Simulation summary

As1 Eu1 I1 O2 (P2_1/m) was studied in r2SCAN, where its Eu-site V_zz equals 9.89 ×10²¹ V/m², its electric field gradient asymmetry η at the europium nucleus equals 0.80, its Eu NQCC (absolute value) equals 216 MHz, its position of the highest-frequency peak in the europium NQR spectrum equals 59.1 MHz, its As-site V_zz equals -27.4 ×10²¹ V/m² and its electric field gradient asymmetry η at the arsenic nucleus equals 0.96.

Within r2SCAN, Cs2 F8 P1 (C2/m) is found to have a Cs-site V_zz of -8.23 ×10²¹ V/m², an electric field gradient asymmetry η at the cesium nucleus of 0.83, a Cs NQCC (absolute value) of 0.682 MHz, a position of the highest-frequency peak in the cesium NQR spectrum of 0.135 MHz, a P-site V_zz of -1.09 ×10²¹ V/m² and an electric field gradient asymmetry η at the phosphorus nucleus of 0.08.

La7 Pd2 Zn1 (P4/mbm) was studied in r2SCAN, where its Pd-site V_zz equals 8.83 ×10²¹ V/m², its electric field gradient asymmetry η at the palladium nucleus equals 0.04, its Pd NQCC (absolute value) equals 141 MHz, its position of the highest-frequency peak in the palladium NQR spectrum equals 42.2 MHz, its Zn-site V_zz equals 0.25 ×10²¹ V/m² and its electric field gradient asymmetry η at the zinc nucleus equals 0.00.

Within r2SCAN+rVV10, C12H14N4O2 (P21/c) is found to have an O-site V_zz of -17.1 ×10²¹ V/m², an electric field gradient asymmetry η at the oxygen nucleus of 0.24, an O NQCC (absolute value) of 10.6 MHz and a position of the highest-frequency peak in the oxygen NQR spectrum of 3.14 MHz.

Co1 Pt1 Rh4 (P4/mmm) was studied in r2SCAN, where its Co-site V_zz equals 2.50 ×10²¹ V/m², its electric field gradient asymmetry η at the cobalt nucleus equals 0.00, its Co NQCC (absolute value) equals 25.4 MHz and its position of the highest-frequency peak in the cobalt NQR spectrum equals 5.45 MHz.

Within r2SCAN, Hf10 Sb4 Sn1 V1 (I422) is found to have a Sb-site V_zz of 14.0 ×10²¹ V/m², an electric field gradient asymmetry η at the antimony nucleus of 0.66, a Sb NQCC (absolute value) of 184 MHz and a position of the highest-frequency peak in the antimony NQR spectrum of 51.4 MHz.

Ba3 I2 Se4 (C2/c) was studied in r2SCAN+rVV10, where its I-site V_zz equals -5.36 ×10²¹ V/m², its electric field gradient asymmetry η at the iodine nucleus equals 0.24, its I NQCC (absolute value) equals 89.2 MHz and its position of the highest-frequency peak in the iodine NQR spectrum equals 26.5 MHz.

Br1 Fe1 O2 Sb1 (P2_1) was studied in r2SCAN+U+rVV10, where its Fe-site V_zz equals 16.8 ×10²¹ V/m², its electric field gradient asymmetry η at the iron nucleus equals 0.45, its Sb-site V_zz equals -29.3 ×10²¹ V/m², its electric field gradient asymmetry η at the antimony nucleus equals 0.14, its Sb NQCC (absolute value) equals 384 MHz and its position of the highest-frequency peak in the antimony NQR spectrum equals 115 MHz.

Within r2SCAN, Al1 Fe6 Nb5 (Immm) is found to have an Al-site V_zz of 0.22 ×10²¹ V/m², an electric field gradient asymmetry η at the aluminum nucleus of 0.60, an Al NQCC (absolute value) of 0.770 MHz and a position of the highest-frequency peak in the aluminum NQR spectrum of 0.218 MHz.

Within r2SCAN, Rb2SrF4 (Pbca) is found to have a Rb-site V_zz of 2.72 ×10²¹ V/m², an electric field gradient asymmetry η at the rubidium nucleus of 0.51, a Rb NQCC (absolute value) of 8.79 MHz, a position of the highest-frequency peak in the rubidium NQR spectrum of 4.59 MHz, a Sr-site V_zz of -2.15 ×10²¹ V/m² and an electric field gradient asymmetry η at the strontium nucleus of 0.72.

Within r2SCAN+rVV10, Ce1 La2 S6 Tl3 (C2/m) is found to have a La-site V_zz of 5.78 ×10²¹ V/m², an electric field gradient asymmetry η at the lanthanum nucleus of 0.03, a La NQCC (absolute value) of 28.8 MHz and a position of the highest-frequency peak in the lanthanum NQR spectrum of 6.17 MHz.

Within r2SCAN, Bi1 Ca1 Ir1 O6 (P-31c) is found to have a Ca-site V_zz of 2.05 ×10²¹ V/m², an electric field gradient asymmetry η at the calcium nucleus of 0.04, a Ca NQCC (absolute value) of 2.02 MHz, a position of the highest-frequency peak in the calcium NQR spectrum of 0.433 MHz and an electric field gradient asymmetry η at the bismuth nucleus of 0.84.

Ba4 Ca1 F10 (I4/m) was studied in r2SCAN, where its Ba-site V_zz equals 3.75 ×10²¹ V/m², its electric field gradient asymmetry η at the barium nucleus equals 0.72, its Ba NQCC (absolute value) equals 21.4 MHz, its position of the highest-frequency peak in the barium NQR spectrum equals 11.6 MHz, its Ca-site V_zz equals 0.044 ×10²¹ V/m² and its electric field gradient asymmetry η at the calcium nucleus equals 0.00.

Ge1 In1 Ir1 (P4/nmm) was studied in r2SCAN, where its In-site V_zz equals -2.12 ×10²¹ V/m², its electric field gradient asymmetry η at the indium nucleus equals 0.00, its In NQCC (absolute value) equals 39.6 MHz, its position of the highest-frequency peak in the indium NQR spectrum equals 6.59 MHz, its Ge-site V_zz equals 2.20 ×10²¹ V/m² and its electric field gradient asymmetry η at the germanium nucleus equals 0.00.

Mo1 Na2 Nb2 S6 (R32) was studied in r2SCAN, where its S-site V_zz equals 3.62 ×10²¹ V/m², its electric field gradient asymmetry η at the sulfur nucleus equals 0.79, its S NQCC (absolute value) equals 6.08 MHz and its position of the highest-frequency peak in the sulfur NQR spectrum equals 3.34 MHz.

Within r2SCAN, YNi2Cu (R-3m) is found to have an Y-site V_zz of -8.11 ×10²¹ V/m², an electric field gradient asymmetry η at the yttrium nucleus of 0.00, a Ni-site V_zz of 4.40 ×10²¹ V/m², an electric field gradient asymmetry η at the nickel nucleus of 0.00, a Ni NQCC (absolute value) of 17.2 MHz and a position of the highest-frequency peak in the nickel NQR spectrum of 8.61 MHz.